Crystal & Space group & Method & States at the Fermi level [per eV per atom] \\
\hline
LaPt$_4$ZnAl$_2$ & R$\bar{3}$m & DFT (r2SCAN) & 0.35 \\
MgPdSn$_3$ & C2/m & DFT (r2SCAN) & 0.32 \\